trigonal PbGe4Si in P3m1, trigonal by MACE-MPA-0 (machine-learned potential) → elastic constant C44 21.61 GPa, ν (Hill average) 0.309, isotropic aggregate VP 3.987 km s⁻¹, speed of sound (shear waves, polycrystal) 2.097 km s⁻¹, θD from elastic constants 237.5 K
orthorhombic Mg3TaS4 in Cmmm, orthorhombic by MACE-MPA-0 (machine-learned potential) → minimum optical phonon frequency ω_min at the Γ point (imaginary modes negative) 54.43 cm^-1
tetragonal PtRhAl2 in I4/mmm, tetragonal by GGA-PBEsol → minimum optical phonon frequency ω_min at the Γ point (imaginary modes negative) 56.58 cm^-1
Co2AlGaGe2 in P21/c, 2 + 2 superlattice by BEEF-vdW → N(E) within ~0.4 eV of EF 0.608 states/eV per atom
orthorhombic CoHPO3·H2O in Pca2_1, orthorhombic by HSE06 → maximum absolute site-projected moment within Co spheres 2.65 μB
tetragonal Hf2NiPdCu2Ga2 in P-4m2, tetragonal by r²SCAN → ε″ (interband, 3 eV) 11, ε″ (interband, 5 eV) 13
tetragonal Ti2FeAl2 in I4_1/amd, tetragonal by r²SCAN → solar absorptance of an opaque sample 41 %, T_lum (film thickness 10 nm) 19 %, hyperbolic bandwidth 0.00 eV, average interband contribution to Im(ε) in the 800–2500 nm range 39
bixbyite yttrium(III) oxide, N–Hf complex (N_O–Hf_Y) by r²SCAN → metastable transition level (3+/4+) above Ev 0.14 eV, metastable triple donor level (2+/3+) above Ev 0.65 eV, metastable double donor level (+/2+) above Ev 0.47 eV
tetragonal HfZrC2 in P4/nmm, tetragonal by r²SCAN → E_surf for the lowest-energy termination of the most easily formed face 1.66 J m⁻², WF of the most easily formed facet in its most stable termination 3.98 eV
orthorhombic La2CuGaSe5 in Cmc2_1, orthorhombic, F substitutional on Se, 4a site at x = 0, y = 0.31, z = 0.34, growth conditions giving the lowest defect formation energy by r²SCAN+rVV10 with HSE06 band edges → formation energy in the +1 charge state with the Fermi level at the valence band maximum 0.52 eV, formation energy in the 0 charge state with the Fermi level at the valence band maximum 1.86 eV, formation energy in the -1 charge state with the Fermi level at the valence band maximum 2.97 eV
monoclinic SbB3O6 in C2, monoclinic by r²SCAN (remark: signs depend on the cell's orientation) → ionic contribution to the Pockels coefficient r61 -4.01 pm/V, ionic contribution to the Pockels coefficient r43 -2.77 pm/V, ionic contribution to the Pockels coefficient r63 2.40 pm/V, ionic contribution to the Pockels coefficient r41 1.89 pm/V, ionic contribution to the Pockels coefficient r12 -1.89 pm/V, ionic contribution to the Pockels coefficient r22 -2.06 pm/V
monoclinic HgSnS in P2_1/m, monoclinic by r²SCAN + SOC (remark: The undoped crystal's own electrons and holes change the coefficient by 10 μV/K or more up to 10²⁰ per cm³ at 300 K, up to 10²⁰ at 600 K and up to 10²⁰ at 900 K, and the second set's often at heavier doping and lower temperature too. Those values hang on the overlap, and on giving electrons and holes the same relaxation time. r2SCAN can close a real gap. HSE06 gives these bands no gap) → undoped electrical conductivity normalised by relaxation time τ (third principal axis, 300 K) 3.8 ×10¹⁸ per Ω m s, undoped electrical conductivity normalised by relaxation time τ (third principal axis, 600 K) 5.4 ×10¹⁸ per Ω m s, undoped electrical conductivity normalised by relaxation time τ (third principal axis, 900 K) 7.9 ×10¹⁸ per Ω m s
chalcostibite copper antimony disulphide, 300 K by r²SCAN+rVV10 → κL along a in a single 100 nm grain 2.0 W/mK, κL ∥ b (within one 100 nm grain) 2.9 W/mK, lattice thermal conductivity along the c axis within a single 100 nm grain 1.1 W/mK
Nb3TeBr4Cl3 in P3m1 by r²SCAN+rVV10 → mn* parallel to the (001) plane 6.4 m₀, effective electron mass in the c direction 1.4 m₀
AlGaN2(010) (Pmc2_1) [wurtzite (10-10)]/InGaN2(100) (Pmc2_1) [wurtzite (11-20)] interface, lattice match 2 by r²SCAN+rVV10 → ideal work of separation 1.59 J m⁻², shortest film–substrate distance 1.96 Å, interface dipole potential step ΔV 0.566 eV
CsZnAs in C2/m, (010) surface, 4.2 Å film by HSE06 → avg. NN distance rNN 2.774 Å, separation of the film's two opposite outermost atomic planes 3.656 Å, shortest interatomic contact 2.407 Å
orthorhombic Na2CaMoF8 in Pmmm, orthorhombic by r²SCAN+U → n-type DOS effective mass 3.7 m₀, effective density of states in the conduction band at 300 K 1.8e+20 cm⁻³, gap to the next-higher conduction band in the same spin channel 1.39 eV, E_CBM(opposite spin) − E_CBM 0.93 eV, hole effective mass mh* 6.9 m₀, valence band DOS mass 4.6 m₀
orthorhombic BaSrMgSbAs in Cmc2_1, orthorhombic by r²SCAN+rVV10 → electric field gradient Vzz at Sb -13.6 ×10²¹ V/m², EFG asymmetry (Sb) 0.97, size of the Sb NMR quadrupolar coupling CQ 179 MHz, highest pure quadrupole resonance frequency of antimony 47.5 MHz, electric field gradient Vzz at As -6.35 ×10²¹ V/m², EFG asymmetry (As) 0.67
rhombohedral Ga7Te10 in R32, rhombohedral by r²SCAN+rVV10 → conduction-band effective mass 1.10 m₀
tetragonal Ti4Pd5Zn in P4/mmm, tetragonal by r²SCAN → maximum sphere-projected spin moment 0.65 μB
monoclinic InVCl4 in C2/c, monoclinic by r²SCAN+U+rVV10 → hole effective mass along a 0.39 m₀, hole effective mass perpendicular to the ab plane 5.3 m₀, b-axis hole mass mh,b 5.7 m₀
cubic La3Co4Sn13 in Pm-3n, cubic by r²SCAN → unscreened free-carrier plasma energy ħω_p 1.81 eV, lowest plasmon energy ħω_pl 14.21 eV, solar absorptance of an opaque sample 39 %, T_lum (film thickness 10 nm) 14 %, average interband contribution to Im(ε) in the 800–2500 nm range 44
HgF2(100) (Fm-3m)/CaCN2(01-12) (R-3m) interface by r²SCAN+rVV10 → ideal work of separation 1.18 J m⁻², shortest film–substrate distance 2.13 Å, interface dipole potential step ΔV 2.30 eV
chalcopyrite silver aluminum diselenide by vdW-DF2 → theoretical electronic band gap 0.83 eV; vs measured: band gap = 2.55 eV (chalcopyrite)